Calculated properties

* Rb2HgGeSe4 [#121]: r²SCAN cell volume (16 atoms) 482.5 Å³
* ZnAlGe2Te5 [#156]: r²SCAN+rVV10 cell volume (9 atoms) 263.2 Å³
* SrYSi [I4/mmm]: HSE06 cell volume (Z = 4) 363.3 Å³, volume per atom 30.27 Å³
* RuIrAu2 [#119]: HSE06 cell volume (Z = 2) 122.6 Å³, volume per atom 15.33 Å³
* Ba2AlSbTe2 [#62]: r²SCAN+rVV10 cell volume 862.1 Å³, number of atoms in the cell 24
* NbPd2 [#71]: PET-OMAD-S (machine-learned potential) cell volume (Z = 2) 91.59 Å³
* Lu4As2SbBi [#10]: PBEsol cell volume (Z = 1) 199.0 Å³, volume per atom 24.87 Å³
* LiReSbBi [I4/mmm]: PBEsol cell volume (Z = 4) 341.6 Å³, volume per atom 21.35 Å³
* Cd6S3SeTe2 [P3m1]: Stillinger-Weber (force field) cell volume 337.3 Å³, number of atoms in the cell 12
* BaAg2GeS4 [#121]: PBE cell volume 394.9 Å³, number of formula units Z 2, volume per atom 24.68 Å³
* NiTeO4 [#30]: PBE0 cell volume 129.1 Å³, number of formula units Z 2
* NdNi4Si [Cmmm]: PBEsol cell volume (12 atoms) 160.9 Å³
* TlCaSbCl6 [#149]: r²SCAN cell volume (Z = 1) 292.3 Å³, volume per atom 32.48 Å³
* Nb2WCN2 [#156]: PBEsol cell volume (Z = 1) 63.39 Å³
* monoclinic NbTe2 [#12]: vdW-DF3-opt2 cell volume 468.5 Å³, number of atoms in the cell 18, volume per atom 26.03 Å³
* Mo [#194]: PBEsol cell volume (2 atoms) 31.27 Å³, volume per atom 15.63 Å³
* BaZnAsH [P4/nmm]: r²SCAN cell volume 170.4 Å³, number of formula units Z 2
* Ti7O10 [#12]: r²SCAN cell volume 347.8 Å³, number of atoms in the cell 34, volume per atom 10.23 Å³
* PtNi3Se6 [#146]: BLYP+U cell volume (hexagonal axes) 584.4 Å³, number of atoms in the cell 30, volume per atom 19.48 Å³
* Sc3TaO7 [#8]: r²SCAN cell volume (Z = 2) 287.8 Å³
* Ge5Sb3 [#221]: LAK cell volume 196.0 Å³, number of atoms in the cell 8
* HfMoC2 [#160]: mBEEF cell volume (hexagonal axes, Z = 3) 134.4 Å³, volume per atom 11.20 Å³
* TlPb2Cl6 [#136]: r²SCAN+rVV10 cell volume 578.0 Å³, number of atoms in the cell 18, volume per atom 32.11 Å³
* Si2C3 [#160]: GFN1-xTB (tight binding) (remark: doubtful: it relaxed to a cell whose proportions differ from the given one's by over 8%) cell volume (hexagonal axes, 30 atoms) 316.4 Å³
* alpha-Na2UO4: PBEsol+U+D3(BJ) cell volume 186.5 Å³, number of atoms in the cell 14
* wurtzite CdS [#186]: HISS+SOC cell volume 100.2 Å³, number of formula units Z 2
* Sb5As3Se12 [#6]: HSE06+D3 cell volume (20 atoms) 534.6 Å³
* BaTiNb2O8 [#12]: PBEsol cell volume 395.3 Å³, number of formula units Z 2, volume per atom 16.47 Å³
* Nb2RuPt3 [R-3m]: PET-OMat-S (machine-learned potential) cell volume (hexagonal axes, Z = 3) 297.9 Å³
* Mg3Cu2Cd2P4 [#164]: PET-OMat-S (machine-learned potential) cell volume (Z = 1) 196.3 Å³, volume per atom 17.84 Å³
* Ga2SiS [I-42d]: r²SCAN cell volume (16 atoms) 344.3 Å³
* Ni2In-type Mg2Sn: TM cell volume 137.1 Å³, number of formula units Z 2